| crystal | space group | theory | states at the Fermi level [per eV per atom] |
|---|---|---|---|
| La4RuSn3 | Pmm2 | r²SCAN | 0.57 |
| La3RhIn5 | P-62m, No. 189 | r²SCAN | 0.47 |
| SrCa10Ag3 | Fm-3m | r²SCAN | 0.84 |
| La2Pd3As | Fmmm | r²SCAN | 0.32 |
| Cu2Zn4Al | Cmmm, No. 65 | r²SCAN | 0.20 |
| Ni5RuRh6 | Cmmm, No. 65 | r²SCAN | 1.01 |
| YNi2Cu | R-3m | r²SCAN | 0.47 |
| CrAu14Sn | Amm2, No. 38 | r²SCAN | 0.33 |
| CeAsSe | Pnma, No. 62 | r²SCAN | 0.29 |
| Y6RhCu5 | Cmmm | r²SCAN | 0.65 |
| CuCd2InSe4 | Cm | r²SCAN+rVV10 | 0.005 |
| Sc5Si4 | Pnma | r²SCAN | 0.75 |
| Rb6Au2S | Pnnm | r²SCAN | 0.28 |
| MgMn3Ru3As4 | P-6m2 | r²SCAN | 0.32 |
| NbPd4Au3 | I4/mmm | r²SCAN | 0.47 |
| FePt6In | P4/mmm, No. 123 | r²SCAN | 0.70 |
| Ca2NiSn8 | P4/mmm, No. 123 | r²SCAN | 0.36 |
| Hf4C2O | C2/m, No. 12 | r²SCAN | 0.34 |
| Nb4Mo2Ge3C3 | C2/c, No. 15 | r²SCAN | 0.51 |
| Ni8GeP2 | Immm, No. 71 | r²SCAN | 0.60 |
| BaNi4Ga2 | P4_2/mnm, No. 136 | r²SCAN | 0.48 |
| SrCuZn2Al | Imm2, No. 44 | r²SCAN | 0.51 |
| Y2NiIn8 | P4/mmm, No. 123 | r²SCAN | 0.38 |
| MnIrZn2 | I4/mmm, No. 139 | r²SCAN | 0.33 |
| Sc6CuP2 | P-62m, No. 189 | r²SCAN | 0.55 |
| SrPt4ZnSb | R-3, No. 148 | r²SCAN | 0.21 |
| Ti3MnCu2Al3 | P-62m, No. 189 | r²SCAN | 0.64 |
| Ni9Pt2Sb | P4/mmm, No. 123 | r²SCAN | 1.12 |
| TaRhPtCu | I-4m2, No. 119 | r²SCAN | 0.37 |
| Mg2Rh5BeB2 | P4/mbm | r²SCAN | 0.28 |
| La2Au4Ge3Bi | P-4m2, No. 115 | r²SCAN | 0.34 |
| ordered Mg0.5Zn0.5Cu | Fm-3m, No. 225 | r²SCAN | 0.26 |